Simulation summary

When ZnPd₆Sb in P4/mmm is calculated with r²SCAN, the permittivity at 633 nm (ε1) is -8.6 and the permittivity at 633 nm (ε2) is 27.
When holes in BaGa2As2O7 in R32 is calculated with HSE06+SOC, the highest power factor over relaxation time (300 K) is 14 ×10¹⁰ W/(m K² s), the highest power factor over relaxation time (600 K) is 22 ×10¹⁰ W/(m K² s) and the highest power factor over relaxation time (900 K) is 24 ×10¹⁰ W/(m K² s).
We ran r²SCAN+rVV10 on a (110)-oriented La₄Se₃S surface in Cmmm (outermost layer a half-occupied layer of La, subsurface 2 Se) and found that its work function is 2.98 eV.
When ZnMg₁₄Sb in P6̄m2 is calculated with r²SCAN, the colour CIELAB (L*) is 94, the colour CIELAB (a*) is 0.00, the colour CIELAB (b*) is 0.00 and the colour CIELAB (C*) is 0.00.
When holes in TiTeSe4 in Imma is calculated with HSE06+SOC, the Seebeck coefficient at 300 K (doping 1e+18 per cm³) is 246 μV/K, the Seebeck coefficient at 300 K (doping 1e+19 per cm³) is 94 μV/K and the Seebeck coefficient at 300 K (doping 1e+20 per cm³) is 58 μV/K.
When TaCuCa₂O₆ in P2₁/m is calculated with r²SCAN, the quadrupole coupling size (Ta) is 2070 MHz and the highest NQR line (Ta) is 405 MHz.
When C on O's site in Sc6WO12 in R-3 (site 18f at 0.02 0.18 0.88, in the growth that favours it most) is calculated with r²SCAN with HSE06 band edges (remark: further charges may be stable), the formation energy with Fermi level at valence band top (charge +4) is -6.45 eV, the formation energy with Fermi level at valence band top (charge +3) is -3.54 eV, the formation energy with Fermi level at valence band top (charge +1) is 1.97 eV, the formation energy with Fermi level at valence band top (charge 0) is 4.44 eV and the formation energy with Fermi level at valence band top (charge -1) is 7.90 eV.
We ran GGA-PBEsol on Sc₂CH₂ in P3̄m1 (biaxial ε_∥ = -0.5%, (0001) plane) and found that its density of states within about 0.2 eV of the Fermi level is 0.143 states/eV per atom, its energy relative to the unstrained cell is 0.475 meV/atom and its mean in-plane stress, positive in tension is -1.494 GPa.
When Ca3SrNb2O9 in P-3m1 is calculated with r²SCAN, the electron effective mass is 0.74 electron masses.
We ran r²SCAN on marcasite-type ruthenium diarsenide in Pnnm (T = 600 K) and found that its frequency below which heat is carried (50%) is 119 cm-1 and its frequency below which heat is carried (90%) is 210 cm-1.
We ran r²SCAN on Zn3Ti2O7 in Cmc21 (at 300 K) and found that its lattice thermal conductivity within one 100 nm grain (a) is 1.9 W/(m K), its lattice thermal conductivity within one 100 nm grain (b) is 2.6 W/(m K) and its lattice thermal conductivity within one 100 nm grain (c) is 2.6 W/(m K).
We ran r²SCAN-L on Ga₂PdPtTi₂ in P6̄m2 and found that its formation energy is -0.70 eV per atom.
We ran PBEsol+DMFT on ZrPtNi4 in F-43m (at 7.5 GPa) and found that its largest lasting moment of a d shell in the paramagnet is 0.145 μB, its largest instantaneous moment of a d shell is 1.022 μB and its mass enhancement of the quasiparticles is 1.521.
When Cu₂BaF₈ in C2 (T = 300 K) is calculated with r²SCAN, the lattice thermal conductivity within one 100 nm grain (a) is 0.75 W/(m K), the lattice thermal conductivity within one 100 nm grain (b) is 0.60 W/(m K) and the lattice thermal conductivity within one 100 nm grain (c) is 0.71 W/(m K).
We ran r²SCAN+U on KFe3(CO3)4 in C2 and found that its formation energy is -1.65 eV per atom.
When MnLaN₂ in Pmmn is calculated with r²SCAN (remark: without LO-TO splitting), the highest zone-center phonon is 627 cm⁻¹.